Calculated properties

| Crystal | Space group | Method | Result |
|---|---|---|---|
| rhombohedral beryllium zinc selenide Be2Zn3Se5 | R3m | DFT (PBEsol) | unit cell volume (hexagonal axes, 30 atoms) 606.7 Å³ |
| orthorhombic scandium indium nitride ScInN2 | Pmc21 | DFT (r2SCAN) | cell volume 120.1 Å³; number of formula units Z 2 |
| monoclinic chromium fluoride CrF2 | P21/c | PBE+D3(BJ) | cell volume V 79.47 Å³; number of atoms in the cell 6 |
| Sr3Mo2Se7 | I4/mmm | GAM | cell volume (24 atoms) 673.4 Å³; volume per atom 28.06 Å³ |
| rhombohedral Ge2Bi2Te5 | R3m | rev-vdW-DF2 | volume of the conventional unit cell (hexagonal axes) 859.7 Å³; number of formula units Z 3; volume per atom 31.84 Å³ |
| MgHfPt2Sb2 | Pmn21 | r2SCAN+rVV10 | cell volume (Z = 2) 239.0 Å³ |
| In4B9N13 | P-6m2 | DFT (r2SCAN) | unit-cell volume (Z = 3) 908.7 Å³ |
| tetragonal ordered Cd0.2Hg0.8Se | I-4m2 | PW91 | conventional cell volume 612.8 Å³; number of atoms in the cell 20; volume per atom 30.64 Å³ |
| AgCo4Ni3 | P3m1 | PET-OMat-S (machine-learned potential) | unit cell volume (8 atoms) 93.90 Å³; volume per atom 11.74 Å³ |
| orthorhombic MoO2Cl2 | Fmm2 | vdW-DF3-opt2 | volume of the conventional unit cell 414.8 Å³; number of formula units Z 4 |
| rhombohedral AgGeBr3 | R3c | r2SCAN+rVV10 | unit cell volume (hexagonal axes) 830.7 Å³; number of atoms in the cell 30; volume per atom 27.69 Å³ |
| rhombohedral LuOF | R-3m | DFT (r2SCAN) | unit cell volume (hexagonal axes) 222.8 Å³; number of atoms in the cell 18 |
| rhombohedral dysprosium cobalt boride Dy5Co2B6 | R-3m | DFT (PBE) | conventional cell volume (hexagonal axes) 586.2 Å³; number of formula units Z 3 |
| rhombohedral strontium mercury fluoride SrHg2F4 | R-3m | DFT (r2SCAN) | unit cell volume (hexagonal axes) 393.3 Å³; number of atoms in the cell 21 |
| orthorhombic BiBO3 | Pna21 | DFT (r2SCAN) | conventional cell volume 248.6 Å³; number of formula units Z 4 |
| orthorhombic erbium iron carbide ErFeC2 | Amm2 | DFT (r2SCAN) | cell volume V (Z = 2) 95.60 Å³; volume per atom 11.95 Å³ |